Sn3In5Au4 (I-42m, #121), Hg_In (site 3 of 3), 20% Hg by HSE06 => electronic density of states near the Fermi level (within about 0.4 eV) 0.285 states/eV per atom
CuBaP2O7 (P-1, #2) by r²SCAN (remark: without LO-TO splitting) => highest-frequency Γ mode without LO–TO splitting 1214 cm-1
BeHCl (Cmc21) by r²SCAN+rVV10 shifted to the HSE06 gap => direct absorption onset at α = 1 μm⁻¹ 7.04 eV, calculated absorption onset energy minus bandgap 0.23 eV, direct absorption onset at α = 10 μm⁻¹ 7.68 eV, α_direct at λ = 589 nm 0.00 per μm, η_max of an ideal 0.5 μm thick solar cell (direct transitions only) 0.0 %
Sn3Nb10Ge3 (Fmm2, #42) by r²SCAN => partial DOS of Nb 4d states at EF per eV and Nb atom 0.67, partial DOS of Sn 5s states at EF per eV and Sn atom 0.013, partial DOS of Sn 5p states at EF per eV and Sn atom 0.12, partial DOS of Ge 4s states at EF per eV and Ge atom 0.014, partial DOS of Ge 4p states at EF per eV and Ge atom 0.091